Simulation summary

r²SCAN, harmonic run on Rb₂SiS₃ in #12, element: Si finished: ratio of the lowest phonon gap's upper edge to its lower (1 if there is no gap) by r2SCAN = 1.15, zero-point energy by r2SCAN = 36.6 meV per atom, vibrational entropy at 298 K by r2SCAN = 220.8 J/(mol K), mean frequency of Si's vibrations by r2SCAN = 387 cm⁻¹, mean force constant of Si by r2SCAN = 307 N/m, root-mean-square displacement of Si along one axis at 0 K by r2SCAN = 0.0532 Å
r²SCAN+rVV10 run on lanthanum cobalt antimonide La₂CoSb₄ in #115 finished: energy above hull = 70 meV/atom, cohesive energy = 4.37 eV/atom, states at Fermi level = 0.40 per eV per atom, unenhanced Sommerfeld coefficient = 6.65 mJ/(mol K²), density = 7.07 g/cm³, formation energy with spin-orbit coupling = -0.859 eV/atom
r2SCAN run on BiOTeSe₂ in #129 finished: energy above hull = 38 meV/atom, cohesive energy = 3.00 eV/atom, states at Fermi level = 0.14 per eV per atom, unenhanced Sommerfeld coefficient = 1.70 mJ/(mol K²), density = 7.36 g/cm³, formation energy with spin-orbit coupling = -0.417 eV/atom
r2SCAN run on ordered Hf₃In₀.₇₅Al₀.₂₅ in #123 finished: energy above hull = 5 meV/atom, cohesive energy = 5.64 eV/atom, states at Fermi level = 0.74 per eV per atom, unenhanced Sommerfeld coefficient = 6.92 mJ/(mol K²), density = 12.33 g/cm³, formation energy with spin-orbit coupling = -0.196 eV/atom
r2SCAN run on La2Ni2Zn in P4/mbm finished: energy above hull = 25 meV/atom, cohesive energy = 4.02 eV/atom, states at Fermi level = 0.63 per eV per atom, unenhanced Sommerfeld coefficient = 7.40 mJ/(mol K²), density = 7.24 g/cm³
PBEsol, quasi-harmonic to first order, at constant pressure, with the electrons' part, if any run on Co in #225 finished: heat capacity at constant pressure at 300 K by PBEsol = 24.2 J/(mol K) [experiment: Co (III): heat capacity = 24.8 J/(mol K)]
r2SCAN run on intermetallic NbVW₂ in #225 finished: lowest optical phonon at the zone centre (negative if imaginary) = 154.4 cm⁻¹, mean linear thermal expansion coefficient at 300 K = 5.799 10⁻⁶/K, mean Grüneisen parameter at 300 K = 1.725, heat capacity at constant pressure at 300 K = 95.60 J/(mol K), entropy at 298.15 K = 122.60 J/(mol K)
r²SCAN+U run on CoPtSbO₆ in #163 finished: energy above hull = 94 meV/atom, states at Fermi level = 0.34 per eV per atom, unenhanced Sommerfeld coefficient = 7.20 mJ/(mol K²), density = 7.81 g/cm³, formation energy with spin-orbit coupling = -1.142 eV/atom
r2SCAN run on lanthanum silver silicide LaAg₂Si₂ in #139 finished: vibrational entropy (50 K) = 21.0 J/(mol K), vibrational entropy (100 K) = 63.5 J/(mol K), vibrational entropy (200 K) = 129.5 J/(mol K), vibrational entropy (298 K) = 174.5 J/(mol K), vibrational entropy (600 K) = 258.5 J/(mol K), vibrational entropy (1000 K) = 321.5 J/(mol K)
PBEsol+DMFT run on intermetallic Pt₄PdNi₅ in #123 finished: electronic heat capacity coefficient γ = 70.71 mJ/(mol K²)
PBEsol+DMFT run on TiSn2NbSe8 in P3m1 finished: electronic heat capacity coefficient γ = 9.80 mJ/(mol K²)
r²SCAN+rVV10 run on Pb2Bi2Se5 in P-3m1 finished: isochoric heat capacity (50 K) = 127.8 J/(mol K), isochoric heat capacity (100 K) = 189.9 J/(mol K), isochoric heat capacity (200 K) = 215.1 J/(mol K), isochoric heat capacity (298 K) = 219.6 J/(mol K), isochoric heat capacity (600 K) = 223.2 J/(mol K), isochoric heat capacity (1000 K) = 224.1 J/(mol K)
r²SCAN+rVV10 run on yttrium palladium telluride Y₆PdTe₅ in #12 finished: energy above hull = 0.0 meV/atom, cohesive energy = 5.06 eV/atom, states at Fermi level = 0.32 per eV per atom, unenhanced Sommerfeld coefficient = 9.1 mJ/(mol K²), density = 6.16 g/cm³, formation energy with spin-orbit coupling = -1.467 eV/atom
a learned potential, quasi-harmonic to first order, at constant pressure, without any electrons' part, on a structure that the potential relaxed and DFT didn't run on MgCu4Cd2 in R-3 finished: heat capacity at constant pressure at 300 K by a learned potential = 172.9 J/(mol K)
r2SCAN run on Y3MgFe8 in R3m finished: energy above hull = 89 meV/atom, cohesive energy = 4.23 eV/atom, states at Fermi level = 0.64 per eV per atom, unenhanced Sommerfeld coefficient = 18.1 mJ/(mol K²), density = 6.31 g/cm³
r2SCAN run on Sr2CaAu2 in P4/mbm finished: energy above hull = 16 meV/atom, cohesive energy = 3.20 eV/atom, states at Fermi level = 0.70 per eV per atom, unenhanced Sommerfeld coefficient = 8.25 mJ/(mol K²), density = 6.61 g/cm³, formation energy with spin-orbit coupling = -0.704 eV/atom